Computed values

PBEsol predicts that Pt2Mo-type MoNi2 has a volume of the unit cell of 71.36 Å³ and a number of formula units Z of 2.
PET-MAD-S 1.6 (machine-learned potential) gives ordered Mg0.5Zn0.5O in No. 115 a volume of the unit cell of 47.25 Å³ and a number of atoms in the cell of 4.
r2SCAN predicts that HfVPt5NiSi8 in Pm has a volume of the unit cell (16 atoms) of 239.9 Å³.
PBE predicts that cotunnite-type SrH2 in No. 62 has a volume of the unit cell (Z = 4) of 179.0 Å³.
r2SCAN+rVV10 predicts that KErTe2 in R-3m has a volume of the unit cell (hexagonal axes) of 411.0 Å³ and a number of formula units Z of 3.
HSE06 predicts that MgPtO3 in Cmcm has a volume of the unit cell of 201.1 Å³ and a number of atoms in the cell of 20.
PET-MAD-S 1.6 (machine-learned potential) gives NaGaTe2 in No. 140 a volume of the unit cell of 463.7 Å³, a number of formula units Z of 4 and a volume per atom of 28.98 Å³.
r2SCAN gives Nb4Pt5 in I4/mmm a volume of the unit cell (18 atoms) of 293.5 Å³.
r2SCAN+rVV10 gives TlNbO4 in C2/c a volume of the unit cell (Z = 4) of 293.8 Å³.
HSE12 gives Co4HfGa3 in No. 229 (remark: doubtful) a volume of the unit cell (Z = 2) of 229.0 Å³.
r2SCAN gives Sm2Rh3Ge in R-3m a volume of the unit cell (hexagonal axes) of 325.4 Å³ and a number of atoms in the cell of 18.
PET-OMat-S (machine-learned potential) gives Ga2NP in No. 8 a volume of the unit cell of 381.8 Å³ and a number of formula units Z of 6.